DFT results

* Ag₂SiTe₃ (Imm2): GGA-PBEsol unit-cell volume 353.5 Å³, number of atoms in the cell 12
* Ho₂NiPd₂Sb₂ (P4̄m2): GGA-PBEsol unit-cell volume (7 atoms) 135.5 Å³
* LuRu₂BP (Cmcm): HISS unit-cell volume 285.5 Å³, number of formula units Z 4
* anorthite (CAS2) (P1̄): r²SCAN unit-cell volume (52 atoms) 667.7 Å³, volume per atom 12.84 Å³
* RuCo₃Si₄ (R3): MACE-MPA-0 (machine-learned potential) unit-cell volume (hexagonal axes) 274.1 Å³, number of atoms in the cell 24, volume per atom 11.42 Å³
* Zn₂OSe (I4̄2d): GGA-PBEsol unit-cell volume (Z = 4) 261.1 Å³, volume per atom 16.32 Å³
* magnesium indium selenide (R3̄m): HSE06+D3 unit-cell volume (hexagonal axes, 21 atoms) 575.7 Å³, volume per atom 27.42 Å³
* CoFeAl (I4mm): MACE-MPA-0 (machine-learned potential) unit-cell volume 72.01 Å³, number of formula units Z 2
* vacancy-ordered double perovskite Rb₂SeBr₆: PET-MAD-S 1.6 (machine-learned potential) unit-cell volume (36 atoms) 1206 Å³
* TlSrCdBr₅ (C2/c): r2SCAN+rVV10 unit-cell volume (Z = 4) 1168 Å³
* PbSnSSe (R3m): DFT-LDA unit-cell volume (hexagonal axes) 300.2 Å³, number of formula units Z 3, volume per atom 25.02 Å³
* rock-salt ScAs (Fm-3m): DFT-LDA unit-cell volume (8 atoms) 153.7 Å³